Simulation summary

Calculations on HfPt6Rh (#123) with r2SCAN + SOC yield a local orbital moment on Hf for spin quantisation along the c axis of -0.004 μB.
With DFT (r2SCAN), we obtain for a small hole polaron in GeIn7IrO8 (#216) a trapping energy E_trap of 0.26 eV, an Et − Ev of 0.83 eV and a strain energy of the distorted lattice of 0.57 eV.
With r2SCAN+rVV10, we obtain for glassy Pb0.45Nb0.27Zr0.2Bi0.08Ox (remark: a learned potential made the glass; the cells have voids; this method failed its lab check; its conductivities tend to be low) a thermal conductivity at 100 K from Allen-Feldman theory of 0.258 W/(m·K), a thermal conductivity at 150 K from Allen-Feldman theory of 0.346 W/(m·K), a thermal conductivity at 200 K from Allen-Feldman theory of 0.410 W/(m·K), a thermal conductivity at 250 K from Allen-Feldman theory of 0.455 W/(m·K), a thermal conductivity at 400 K from Allen-Feldman theory of 0.527 W/(m·K) and a thermal conductivity at 500 K from Allen-Feldman theory of 0.549 W/(m·K).
Calculations on Sr2CuAg (P4/mmm) with MS2 yield a N(E) within ~0.2 eV of EF of 0.792 states/eV per atom and a mean Fermi speed of 4.799 10⁵ m/s.